First-principles data

| crystal | symmetry | theory | result |
|---|---|---|---|
| FeRh2Se4 | C2/m | r²SCAN | maximum on-site magnetic moment 3.25 Bohr magnetons; saturation magnetization 0.00 T; energy advantage of parallel spin alignment over the best alternative arrangement -52 meV per magnetic atom |
| FeRh3 | #194 | r²SCAN | maximum on-site magnetic moment 3.36 Bohr magnetons; saturation magnetization 0.00 T; spin polarization ratio at the Fermi energy (absolute value) 0.00 %; energy advantage of parallel spin alignment over the best alternative arrangement -73 meV per magnetic atom |